1. Cs2TlTaO4 (Imm2): DFT-r2SCAN Ta–O nearest-neighbor distance 1.84 Å, Tl–O nearest-neighbor distance 2.39 Å, Cs–O nearest-neighbor distance 2.92 Å
2. MnPt2Ni3 (Pmmm), at 12 GPa: TM net magnetization 0.8 μB/atom
3. Mn22FeC6 (Fm-3m): DFT-r2SCAN Bader volume averaged over Mn sites 10.8 Å³, Bader volume averaged over Fe sites 11.8 Å³, Bader volume averaged over C sites 9.7 Å³
4. Zr3TiPt2N (Fd-3m), (1 1 1) face: DFT-r2SCAN E_surf 2.2 J m-2
5. RuIrCu (P4/nmm): DFT-r2SCAN theoretical band gap Eg 0.0 eV
6. galena (PbS) (Fm-3m), Fe on Pb's site, in the growth that favours it most: r2SCAN+rVV10 with HSE06 band edges formation energy E_f of the defect with charge +1 for a Fermi level at the top of the valence band 0.74 eV, formation energy E_f of the defect with charge 0 for a Fermi level at the top of the valence band 1.15 eV
7. BaMnS3 (Pnma): DFT-r2SCAN bulk modulus K 45 GPa
8. AgGaTeSe (I212121): r2SCAN+rVV10 bulk modulus K 52 GPa
9. ordered Mg0.25Cd0.75Te (Amm2), (1 0 0) face, MgCdTe2-terminated, with Cd2Te2 beneath, from the bulk band edges: DFT-HSE06 E_vac − E_CBM 3.9 eV
10. antiperovskite La3InC, (1 1 0) face, terminated by half a layer of La, with LaInC beneath: DFT-r2SCAN mean in-plane tensile surface stress 1.1 N/m
11. Rh2NiCuAl4 (Amm2): DFT-PBEsol mean atomic volume 13 A^3/atom
12. SrTiO3 (strontium titanate) (R-3c), point defect H_{i}: DD-RSH-CAM (remark: By its imaginary polar vibration the perfect crystal would distort at 0 K, and these numbers are for the undistorted form) (0/+1) donor level above the valence band 4.33 eV, (0/+1) donor level below the conduction band 0.00 eV